Simulation summary

| Crystal | Symmetry | Method | Isochoric specific heat at 298 K [J/(g K)] |
|---|---|---|---|
| GaPO4 | C2221, no. 20 | DFT-r2SCAN | 0.579 |
| NaTbGeO4 | Pnma | DFT-r2SCAN | 0.426 |
| antiperovskite AuK3O | - | r²SCAN+rVV10 | 0.361 |
| VLuO3 | Pnma, no. 62 | r²SCAN+U | 0.349 |
| CuFeO5P | Pnma, no. 62 | r²SCAN+U | 0.597 |
| CaSr3S4 | P4/mmm, no. 123 | r²SCAN+rVV10 | 0.435 |
| Sc2PtMgO6 | R-3, no. 148 | DFT-r2SCAN | 0.456 |
| Ba2AgBi | Fm-3m | r²SCAN+rVV10 | 0.167 |
| nalipoite (Li2NaPO4) | - | DFT-r2SCAN | 1.02 |
| VRbSe2 | Fddd, no. 70 | r²SCAN+rVV10 | 0.320 |
| heterosite FePO4 | - | r²SCAN+U | 0.646 |
| trirutile Al2TeO6 | - | DFT-r2SCAN | 0.528 |
| Co5NiO12 | P-1, no. 2 | r²SCAN+U+rVV10 | 0.546 |
| CaSr2Ba3Te6 | C2/m, no. 12 | r²SCAN+rVV10 | 0.211 |
| MnCo5Se8 | F-43m, no. 216 | DFT-r2SCAN | 0.328 |
| AgScO2 | P63/mmc | DFT-r2SCAN | 0.433 |
| MnOF | Imma, no. 74 | r²SCAN+U | 0.652 |
| As2Se2S | C2/m, no. 12 | r²SCAN+rVV10 | 0.347 |
| Mg2VO3 | Immm | r²SCAN+U | 0.762 |
| BaSi7P10 | P1, no. 1 | DFT-r2SCAN | 0.571 |
| In2NiSe4 | P1, no. 1 | r²SCAN+rVV10 | 0.276 |
| KAl(CO3)(OH)2 | Cmcm | DFT-r2SCAN | 0.881 |
| monoclinic AgK2F4 | - | DFT-r2SCAN | 0.610 |
| SnInFe2O6 | P1, no. 1 | r²SCAN+U | 0.443 |
| Gd2O2Te | I4/mmm, no. 139 | DFT-r2SCAN | 0.229 |
| TaErO4 | P2/c, no. 13 | DFT-r2SCAN | 0.274 |
| CuBiO3 | P21/c, no. 14 | DFT-r2SCAN | 0.307 |
| C2H10N2O12S4Zn3 | C2/c, no. 15 | r²SCAN+rVV10 | 0.743 |
| Al2CS | P-4m2, no. 115 | DFT-r2SCAN | 0.742 |
| YLu7O12 | I212121, no. 24 | DFT-r2SCAN | 0.267 |
| TiSr2O4 | P21/c, no. 14 | DFT-r2SCAN | 0.489 |
| low-temperature 2H-MnBaO3 | - | r²SCAN+U | 0.402 |